Ca3Ni3Al in Cmcm, No. 63; DFT (r2SCAN) (remark: metallic, and in good metals electrons carry most of the heat); bulk-to-shear modulus ratio: 2.07; longitudinal sound velocity: 5.09 km s⁻¹; shear sound velocity: 2.76 km s⁻¹; average elastic wave velocity v_m: 3.08 km s⁻¹; characteristic Debye temperature Θ: 337 K; κ_ph,min: 0.80 W/(m K)